DFT results

| Compound | Space group | Theory | Result |
|---|---|---|---|
| CdHfO3 | C2/m | MACE-MPA-0 (machine-learned potential) | cell volume (20 atoms) 291.7 Å³; volume per atom 14.58 Å³ |
| tetragonal As2CaO4 | I4/mmm, #139 | SevenNet-0 (machine-learned potential) | cell volume 192.8 Å³; number of formula units Z 2; volume per atom 13.77 Å³ |